Computed values

According to r2SCAN, Li4AgPu3S8 in R-3m, #166 has a hull distance of 26 meV per atom, a crystal binding energy relative to isolated atoms of 4.24 eV atom⁻¹, a total density of states (TDOS) at E_F of 0.43 per eV per atom, a Sommerfeld constant without mass enhancement of 16.2 mJ/(mol K²), a ρ of 5.73 g/cm³ and a ΔE_f with SOC of -1.591 eV atom⁻¹.

At the r2SCAN level, Ca4HfNb3N8 in R-3m, #166 shows a hull distance of 19 meV per atom, a crystal binding energy relative to isolated atoms of 6.00 eV atom⁻¹, a total density of states (TDOS) at E_F of 0.30 per eV per atom, a Sommerfeld constant without mass enhancement of 11.4 mJ/(mol K²), a ρ of 6.16 g/cm³ and a ΔE_f with SOC of -1.481 eV atom⁻¹.

According to r2SCAN, La3PdPt2Pb3 in P-62m has a hull distance of 0.0 meV per atom, a crystal binding energy relative to isolated atoms of 4.95 eV atom⁻¹, a total density of states (TDOS) at E_F of 0.42 per eV per atom, a Sommerfeld constant without mass enhancement of 8.82 mJ/(mol K²), a ρ of 11.32 g/cm³ and a ΔE_f with SOC of -0.965 eV atom⁻¹.

At the r2SCAN level, TiTaP2 in P-3m1 shows a hull distance of 106 meV per atom, a crystal binding energy relative to isolated atoms of 5.92 eV atom⁻¹, a total density of states (TDOS) at E_F of 0.67 per eV per atom, a Sommerfeld constant without mass enhancement of 6.32 mJ/(mol K²), a ρ of 7.67 g/cm³ and a ΔE_f with SOC of -1.063 eV atom⁻¹.

At the r2SCAN level, ErIrGa in Pnma (remark: 4f levels left out) shows a hull distance of 0.0 meV per atom, a total density of states (TDOS) at E_F of 0.50 per eV per atom, a Sommerfeld constant without mass enhancement of 3.51 mJ/(mol K²), a ρ of 12.87 g/cm³ and a ΔE_f with SOC of -0.997 eV atom⁻¹.

At the r2SCAN level, Mg2TiPd3 in Cmmm, #65 shows a hull distance of 7 meV per atom, a crystal binding energy relative to isolated atoms of 4.06 eV atom⁻¹, a total density of states (TDOS) at E_F of 0.62 per eV per atom, a Sommerfeld constant without mass enhancement of 8.76 mJ/(mol K²) and a ρ of 7.27 g/cm³.

At the r2SCAN level, Hf6BAs2 in P-62m, #189 shows a hull distance of 10 meV per atom, a crystal binding energy relative to isolated atoms of 6.37 eV atom⁻¹, a total density of states (TDOS) at E_F of 0.23 per eV per atom, a Sommerfeld constant without mass enhancement of 4.95 mJ/(mol K²), a ρ of 12.69 g/cm³ and a ΔE_f with SOC of -0.801 eV atom⁻¹.

According to r2SCAN, La3Zn2 in P4/mmm, #123 has a hull distance of 6 meV per atom, a crystal binding energy relative to isolated atoms of 3.22 eV atom⁻¹, a total density of states (TDOS) at E_F of 0.94 per eV per atom, a Sommerfeld constant without mass enhancement of 11.05 mJ/(mol K²) and a ρ of 6.37 g/cm³.

According to r2SCAN, YRh4O8 in R-3m, #166 has a hull distance of 100 meV per atom, a crystal binding energy relative to isolated atoms of 5.14 eV atom⁻¹, a total density of states (TDOS) at E_F of 0.08 per eV per atom, a Sommerfeld constant without mass enhancement of 2.6 mJ/(mol K²) and a ρ of 6.31 g/cm³.

According to r2SCAN, Ti4Pd3Al2 in C2/m, #12 has a hull distance of 14 meV per atom, a crystal binding energy relative to isolated atoms of 4.84 eV atom⁻¹, a total density of states (TDOS) at E_F of 0.60 per eV per atom, a Sommerfeld constant without mass enhancement of 12.69 mJ/(mol K²) and a ρ of 6.73 g/cm³.

According to r2SCAN, Ni5SiSb in P4/mmm, #123 has a hull distance of 57 meV per atom, a crystal binding energy relative to isolated atoms of 4.62 eV atom⁻¹, a total density of states (TDOS) at E_F of 0.55 per eV per atom, a Sommerfeld constant without mass enhancement of 9.03 mJ/(mol K²), a ρ of 8.37 g/cm³ and a ΔE_f with SOC of -0.264 eV atom⁻¹.

At the r2SCAN level, Sc2Ni2Sn in Cmmm, #65 shows a hull distance of 20 meV per atom, a crystal binding energy relative to isolated atoms of 4.71 eV atom⁻¹, a total density of states (TDOS) at E_F of 0.60 per eV per atom, a Sommerfeld constant without mass enhancement of 7.05 mJ/(mol K²), a ρ of 6.25 g/cm³ and a ΔE_f with SOC of -0.588 eV atom⁻¹.

According to r2SCAN, ZrCu2Zn3 in P63/mmc, #194 has a hull distance of 45 meV per atom, a crystal binding energy relative to isolated atoms of 3.18 eV atom⁻¹, a total density of states (TDOS) at E_F of 0.38 per eV per atom, a Sommerfeld constant without mass enhancement of 5.34 mJ/(mol K²) and a ρ of 7.84 g/cm³.

According to r2SCAN, Sr8Ag2Zn in C2/m, #12 has a hull distance of 64 meV per atom, a crystal binding energy relative to isolated atoms of 2.04 eV atom⁻¹, a total density of states (TDOS) at E_F of 0.74 per eV per atom, a Sommerfeld constant without mass enhancement of 19.2 mJ/(mol K²) and a ρ of 3.67 g/cm³.

At the r2SCAN level, Ba3Mg8Zn3 in Immm, #71 shows a hull distance of 76 meV per atom, a crystal binding energy relative to isolated atoms of 1.79 eV atom⁻¹, a total density of states (TDOS) at E_F of 0.59 per eV per atom, a Sommerfeld constant without mass enhancement of 19.6 mJ/(mol K²) and a ρ of 3.27 g/cm³.

At the r2SCAN level, La4AgIn in P21/m shows a hull distance of 35 meV per atom, a crystal binding energy relative to isolated atoms of 3.81 eV atom⁻¹, a total density of states (TDOS) at E_F of 0.95 per eV per atom, a Sommerfeld constant without mass enhancement of 13.44 mJ/(mol K²) and a ρ of 6.70 g/cm³.

According to r2SCAN, LaGaAl3 in I4mm has a hull distance of 0.0 meV per atom, a crystal binding energy relative to isolated atoms of 3.98 eV atom⁻¹, a total density of states (TDOS) at E_F of 0.50 per eV per atom, a Sommerfeld constant without mass enhancement of 5.85 mJ/(mol K²) and a ρ of 4.65 g/cm³.

According to r2SCAN, WAlP in I4mm, #107 has a hull distance of 177 meV per atom, a crystal binding energy relative to isolated atoms of 5.30 eV atom⁻¹, a total density of states (TDOS) at E_F of 0.09 per eV per atom, a Sommerfeld constant without mass enhancement of 0.60 mJ/(mol K²), a ρ of 9.62 g/cm³ and a ΔE_f with SOC of -0.297 eV atom⁻¹.

According to r2SCAN, YNiAg in Cmcm, #63 has a hull distance of 1 meV per atom, a crystal binding energy relative to isolated atoms of 4.22 eV atom⁻¹, a total density of states (TDOS) at E_F of 0.67 per eV per atom, a Sommerfeld constant without mass enhancement of 4.74 mJ/(mol K²) and a ρ of 7.44 g/cm³.

At the r²SCAN+rVV10 level, Cs3Sc2US6 in C2/m, #12 shows a hull distance of 13 meV per atom, a crystal binding energy relative to isolated atoms of 4.85 eV atom⁻¹, a total density of states (TDOS) at E_F of 0.16 per eV per atom, a Sommerfeld constant without mass enhancement of 4.4 mJ/(mol K²), a ρ of 4.69 g/cm³ and a ΔE_f with SOC of -1.909 eV atom⁻¹.

According to r2SCAN, Pd2AgAu9 in P4/mmm, #123 has a hull distance of 3 meV per atom, a crystal binding energy relative to isolated atoms of 3.57 eV atom⁻¹, a total density of states (TDOS) at E_F of 0.35 per eV per atom, a Sommerfeld constant without mass enhancement of 10.0 mJ/(mol K²), a ρ of 17.02 g/cm³ and a ΔE_f with SOC of -0.083 eV atom⁻¹.

According to r²SCAN+rVV10, Y5Sb4As in I4/mmm, #139 has a hull distance of 25 meV per atom, a crystal binding energy relative to isolated atoms of 5.06 eV atom⁻¹, a total density of states (TDOS) at E_F of 0.11 per eV per atom, a Sommerfeld constant without mass enhancement of 2.5 mJ/(mol K²), a ρ of 5.85 g/cm³ and a ΔE_f with SOC of -1.468 eV atom⁻¹.

According to r2SCAN, Ca2FeAlPO3 in P4/nmm, #129 has a hull distance of 0.0 meV per atom, a crystal binding energy relative to isolated atoms of 5.56 eV atom⁻¹, a total density of states (TDOS) at E_F of 0.016 per eV per atom, a Sommerfeld constant without mass enhancement of 0.32 mJ/(mol K²) and a ρ of 3.92 g/cm³.

At the r2SCAN level, Mg2AgGa9 in P4/mmm shows a hull distance of 99 meV per atom, a crystal binding energy relative to isolated atoms of 2.64 eV atom⁻¹, a total density of states (TDOS) at E_F of 0.29 per eV per atom, a Sommerfeld constant without mass enhancement of 8.3 mJ/(mol K²) and a ρ of 6.12 g/cm³.

According to r2SCAN, Sr3Ni2Si3 in Cmcm, #63 has a hull distance of 129 meV per atom, a crystal binding energy relative to isolated atoms of 4.01 eV atom⁻¹, a total density of states (TDOS) at E_F of 0.59 per eV per atom, a Sommerfeld constant without mass enhancement of 11.20 mJ/(mol K²) and a ρ of 4.37 g/cm³.

At the r2SCAN level, BaLa2Ga6 in P6/mmm, #191 shows a hull distance of 39 meV per atom, a crystal binding energy relative to isolated atoms of 3.69 eV atom⁻¹, a total density of states (TDOS) at E_F of 0.58 per eV per atom, a Sommerfeld constant without mass enhancement of 12.33 mJ/(mol K²) and a ρ of 6.06 g/cm³.

According to r²SCAN+rVV10, NiVTe5 in Cmcm, #63 has a hull distance of 77 meV per atom, a crystal binding energy relative to isolated atoms of 3.46 eV atom⁻¹, a total density of states (TDOS) at E_F of 0.32 per eV per atom, a Sommerfeld constant without mass enhancement of 5.32 mJ/(mol K²), a ρ of 7.01 g/cm³ and a ΔE_f with SOC of -0.259 eV atom⁻¹.

According to r2SCAN, Ca3PtZn2 in Pnma, #62 has a hull distance of 30 meV per atom, a crystal binding energy relative to isolated atoms of 3.02 eV atom⁻¹, a total density of states (TDOS) at E_F of 0.63 per eV per atom, a Sommerfeld constant without mass enhancement of 8.88 mJ/(mol K²), a ρ of 4.77 g/cm³ and a ΔE_f with SOC of -0.530 eV atom⁻¹.

According to r2SCAN, Ti2Ga3Al in Cmmm has a hull distance of 5 meV per atom, a crystal binding energy relative to isolated atoms of 4.06 eV atom⁻¹, a total density of states (TDOS) at E_F of 0.36 per eV per atom, a Sommerfeld constant without mass enhancement of 5.04 mJ/(mol K²) and a ρ of 5.96 g/cm³.

According to r2SCAN, SrScPt2 in P4/mmm, #123 has a hull distance of 50 meV per atom, a crystal binding energy relative to isolated atoms of 5.36 eV atom⁻¹, a total density of states (TDOS) at E_F of 0.51 per eV per atom, a Sommerfeld constant without mass enhancement of 4.80 mJ/(mol K²), a ρ of 10.39 g/cm³ and a ΔE_f with SOC of -1.015 eV atom⁻¹.

According to r2SCAN, CoNi2Ir in Cm, #8 has a hull distance of 48 meV per atom, a crystal binding energy relative to isolated atoms of 5.26 eV atom⁻¹, a total density of states (TDOS) at E_F of 1.07 per eV per atom, a Sommerfeld constant without mass enhancement of 10.04 mJ/(mol K²), a ρ of 13.04 g/cm³ and a ΔE_f with SOC of 0.017 eV atom⁻¹.

According to r2SCAN, YPtZn2Ga in Imm2, #44 has a hull distance of 77 meV per atom, a crystal binding energy relative to isolated atoms of 3.81 eV atom⁻¹, a total density of states (TDOS) at E_F of 0.46 per eV per atom, a Sommerfeld constant without mass enhancement of 5.45 mJ/(mol K²), a ρ of 8.88 g/cm³ and a ΔE_f with SOC of -0.679 eV atom⁻¹.